Calculated properties

| Crystal | Symmetry | Case | Method | Remark | Result |
|---|---|---|---|---|---|
| ScAu2Zn | Fm-3m | - | r²SCAN | - | density of electronic states g(E) within roughly 0.2 eV on either side of the Fermi level 0.461 states/eV per atom; mean magnitude of the group velocity on the Fermi surface 7.773 10⁵ m/s; direction-averaged ω_p 6.721 eV; orientationally averaged ρλ figure of merit 9.239 10⁻¹⁶ Ω m² |
| Ba3Sn2O7 | Cmmm | holes in the valence band | r²SCAN+SOC | - | 900 K Seebeck coefficient when doped to 1e+18 carriers per cubic centimeter 855 μV K⁻¹; 900 K Seebeck coefficient when doped to 1e+19 carriers per cubic centimeter 657 μV K⁻¹; 900 K Seebeck coefficient when doped to 1e+20 carriers per cubic centimeter 459 μV K⁻¹; 900 K Seebeck coefficient when doped to 1e+21 carriers per cubic centimeter 267 μV K⁻¹ |
| ordered LiTiPtGa0.5Al0.5 | P-4m2 | - | r²SCAN | - | energy spacing of the two uppermost valence bands 0.01 eV |
| Ta3WSe8 | Cm | - | r²SCAN+rVV10 | - | DOS(E_F) 0.16 per eV per atom |
| Tl2CaPbO6 | R3 | - | r²SCAN shifted to the HSE06 gap | - | theoretical optical absorption onset relative to E_g 0.49 eV; direct absorption onset at α = 10 μm⁻¹ 2.43 eV; α_direct at λ = 589 nm 5.8 per μm; photovoltaic efficiency limit of a 0.5 μm film from direct optical transitions 20.4 % |
| FeRhNbO6 | P42nm | - | r²SCAN+U | - | minimum niobium–oxygen bond distance d_min 1.96 Å; minimum rhodium–oxygen bond distance d_min 1.96 Å; minimum iron–oxygen bond distance d_min 1.98 Å |
| amorphous Si0.88Al0.12O1.94 | - | - | r²SCAN+rVV10 | a learned potential made the glass; the cells have voids | mean Born effective charge of aluminum 2.58 e; mean Born effective charge of oxygen -1.61 e; mean Born effective charge of silicon 3.20 e |
| Sr6CdHf(BO3)6 | R-3 | - | r²SCAN | - | electron occupation of the 4d subshell per cadmium atom 9.9; DOS-weighted average of E − E_VBM over occupied Cd 4d states -5.99 eV; electron occupation of the 5d subshell per hafnium atom 1.8; DOS-weighted average of E − E_VBM over occupied Hf 5d states -4.07 eV; electron occupation of the 2p subshell per boron atom 1.0; DOS-weighted average of E − E_VBM over occupied B 2p states -4.06 eV |
| silicon (Si) | - | Si self-interstitial paired with substitutional As | HSE06 | - | binding energy for As_{Si}^{+1} + Si_{i}^{+2} -> (As_{Si}–Si_{i})^{+3} (positive if bound) -0.74 eV; binding energy for As_{Si}^{+1} + Si_{i}^{0} -> (As_{Si}–Si_{i})^{+1} (positive if bound) 0.26 eV |
| SrCaAg | P21/c | - | r²SCAN | - | V/N 35.4 Å^3/atom |
| PdPtAgZn | P4mm | - | r²SCAN | - | average volume of palladium atoms by Bader partitioning 16.4 Å^3; average volume of platinum atoms by Bader partitioning 18.1 Å^3; average volume of silver atoms by Bader partitioning 15.5 Å^3; average volume of zinc atoms by Bader partitioning 10.2 Å^3 |
| Hf2Ti2SSe7 | P3m1 | +1% biaxial strain in the (0001) plane | r²SCAN+D3(BJ) | - | a 3.675 Å; lattice parameter c 24.15 Å; density 6.098 g/cm³; average distance from each atom to its closest neighbor 2.596 Å; minimum distance from S to its nearest neighbors 2.538 Å; distance from sulfur to the furthest atom in its first coordination sphere 2.538 Å |
| CsBeAsO4(110) surface | Pna21 | top layer half a layer of O, then 2 Cs, from the bulk band edges | r²SCAN | - | surface IP 6.30 eV |
| CuScTe2 | P3m1 | temperature: 900, bands: hse06, carriers: electrons, doping: 19 | AMSET without the carriers' screening of phonons (r²SCAN's bands fitted to HSE06's, with spin-orbit coupling) | - | n-type carrier mobility at 900 K computed with AMSET 12 cm²/Vs; AMSET electron mobility along the second-best axis at 900 K 16 cm²/Vs; POP share of the total electron scattering rate at 900 K (pure crystal) 91 %; intrinsic electron–polar-phonon scattering rate at 900 K 171.5 per ps; AMSET-calculated mobility at 900 K for an electron concentration of 10¹⁹ cm⁻³ 11 cm²/Vs; electron conductivity σ_n at 900 K (10¹⁹ electrons/cm³, AMSET) 22 S/cm |
| ScAgNiGa | F-43m | - | PET-OMat-S (machine-learned potential) | - | bulk modulus B 110 GPa |
| NbFe8Al3 | P3m1 | - | PBEsol+DMFT | - | maximum long-time d-shell magnetic moment in the paramagnetic phase 1.194 μB; maximum instantaneous local moment of a d shell 2.085 μB |